| Formula | Symmetry | System | Theory | Result |
|---|---|---|---|---|
| ordered In0.5Al0.5As0.5Sb0.5 | Pmm2 | (100)-plane biaxial strain: -3.6%, cell clamped out of plane | AK13 | calculated E_g (direct) 1.492 eV |
| In3Ga2P2Sb3 | C2 | -0.8% biaxial strain in the (010) plane | HSE06 | calculated E_g (direct) 0.845 eV |
| LiNbIrGa | F-43m | - | HSEsol | calculated E_g (direct) 1.733 eV |
| KNaPdS2 | Cmc21 | - | HISS | calculated E_g (direct) 3.306 eV |
| GaAl4P4As | R3m | - | r²SCAN | calculated E_g (direct) 2.262 eV |
| MgZn3SeTe3 | P3m1 | on the lattice of MgCd3SeTe3 | HSE06 | calculated E_g (direct) 1.187 eV; harmonic average of the effective mass of holes over crystal directions 0.299 m_e |
| Ca2NbBiO6 | R3 | - | PBEsol | calculated E_g (direct) 2.816 eV |
| SnHf4O9 | C2 | - | DD-RSH-CAM | calculated E_g (direct) 5.747 eV |